{"compound": "hexagonal MoTe2(0001)/trigonal Mg3Nb6O11(0001)", "method": "r2SCAN+rVV10 with HSE06 band edges", "valence band step from Mg3Nb6O11 to MoTe2 [eV]": -0.45, "conduction band step from Mg3Nb6O11 to MoTe2 [eV]": -0.42}
{"compound": "ordered Na0.5Li0.5AlTe2", "space_group": "I-4", "system": "calculated at 300 K", "method": "r2SCAN+rVV10", "frequency at 50% cumulative lattice thermal conductivity for 100 nm grains [cm^-1]": 42, "frequency at 90% cumulative lattice thermal conductivity for 100 nm grains [cm^-1]": 92}
{"compound": "potassium copper antimonide (K5CuSb2)", "space_group": "R-3m", "method": "r2SCAN+rVV10", "average Bader volume of K [Å3]": 24.9, "average Bader volume of Cu [Å3]": 28.9, "average Bader volume of Sb [Å3]": 63.0}
{"compound": "Zr4InPN2", "space_group": "P-6m2", "method": "r²SCAN", "ω_p [eV]": 3.00, "v_F,rms [×10⁵ m/s]": 4.48, "ρλ [×10⁻¹⁶ Ω m²]": 25.8, "minimum unscreened plasma frequency [eV]": 2.75, "maximum plasma energy ħω_p [eV]": 3.13, "ρλ along the most favorable axis [×10⁻¹⁶ Ω m²]": 24.5}
{"compound": "InSbTe3", "space_group": "R3m", "method": "r²SCAN", "electronic contribution to the dielectric constant from r2SCAN": 23.85}
{"compound": "Hf3Cu6Ga5 intermetallic", "space_group": "Immm", "method": "r²SCAN", "spectral reflectance R(λ) at 450 nm [%]": 44, "spectral reflectance R(λ) at 550 nm [%]": 50, "spectral reflectance R(λ) at 633 nm [%]": 52, "spectral reflectance R(λ) at 650 nm [%]": 52}
{"compound": "YZr2Al intermetallic", "space_group": "Cmcm", "method": "r²SCAN", "width of the hyperbolic region [eV]": 0.00, "average imaginary part of the interband relative permittivity (800–2500 nm)": 44}
{"compound": "Cs2KInBr4", "space_group": "P2/m", "system": "at 4.5 GPa", "method": "GGA-PBEsol", "calculated minimum direct band gap [eV]": 2.711}
{"compound": "NaLa(CO3)2", "space_group": "Pmc2_1", "system": "calculated at 300 K", "method": "r²SCAN", "volumetric heat capacity at constant volume [MJ/(m³ K)]": 2.24}
{"compound": "MgP4O6Cl10", "space_group": "P-1", "method": "r2SCAN+rVV10", "elastic modulus c24 [GPa]": -1.7, "elastic modulus c25 [GPa]": -0.3, "elastic modulus c26 [GPa]": -1.2, "elastic modulus c34 [GPa]": -0.3, "elastic modulus c35 [GPa]": 0.5, "elastic modulus c36 [GPa]": 1.4}
{"compound": "MgHfZr2 intermetallic", "space_group": "R3m", "method": "r²SCAN", "L* value": 82, "a*": 1, "b* value": 7, "C*": 7}
{"compound": "Hf2TlB3", "space_group": "P-6m2", "method": "r²SCAN", "V/N [Å^3/atom]": 13.3}
{"compound": "bilayer with SnS2 on top of GeBi2Te4", "method": "r2SCAN+rVV10 with HSE06 band edges", "remark": "this method failed a lab check: barrier for holes", "valence band step from SnS2 to GeBi2Te4 [eV]": 1.84}
{"compound": "Pd4In intermetallic", "space_group": "Imma", "method": "HSE03", "calculated bandgap energy [eV]": 0.00}
{"compound": "NiGe3S4", "space_group": "Pmmm", "method": "GGA-PBEsol", "calculated bandgap energy [eV]": 0.00}
{"compound": "(111)-oriented α′-FeCo surface", "system": "terminated by Co over Fe", "method": "r²SCAN", "workfunction [eV]": 4.23}